Simulation summary

Zr2HfScO (P4/mmm) | r²SCAN | Sc–O nearest-neighbor distance: 2.18 Å | Zr–O nearest-neighbor distance: 2.30 Å | Hf–Zr nearest-neighbor distance: 3.17 Å
CaKBr3 (Pnma), (100) facet, terminated by 2 Br, with K beneath | r2SCAN+rVV10 | height of occupied surface states above the valence-band maximum (VBM): 0.50 eV | direction-averaged surface stress (tensile positive): 0.1 N/m
Cs2SnP2O8 (P-3) | r2SCAN shifted to the HSE06 gap | refractive index n (λ → ∞): 1.61 | clamped-ion dielectric permittivity ε(∞): 2.60 | real part of the complex refractive index at 589 nm: 1.63 | zero-frequency electronic birefringence Δn(0): 0.001 | Δn at 589 nm: 0.001 | Abbe number: 63
PaH2P2O6 (P-3m1) | r2SCAN+rVV10 shifted to the HSE06 gap | refractive index n (λ → ∞): 1.65 | clamped-ion dielectric permittivity ε(∞): 2.71 | real part of the complex refractive index at 589 nm: 1.66 | zero-frequency electronic birefringence Δn(0): 0.054 | Δn at 589 nm: 0.056 | Abbe number: 59
Na2TlMnCl6 (R3) | r2SCAN+U+rVV10 | energy offset ΔE to the next same-spin valence band: 0.27 eV
NiZnY2O6 (R-3) | r2SCAN+U | E_above_hull: 63 meV atom⁻¹ | density: 6.18 g/cm³
FeLaBa2O5 (P2_1/c) | r2SCAN+U | EFG tensor eigenvalue Vzz for La: 13.2 ×10²¹ V/m² | η of the EFG at La: 0.63 | absolute value of the nuclear quadrupole coupling constant of lanthanum: 65.8 MHz | max. NQR freq. (La): 13.5 MHz | EFG tensor eigenvalue Vzz for Fe: -2.06 ×10²¹ V/m² | η of the EFG at Fe: 0.88
cubic In2CdS4 | full matrix elements in PBEsol, on HSE06's bands | electron mobility μe (full matrix elements): 550 cm2/V·s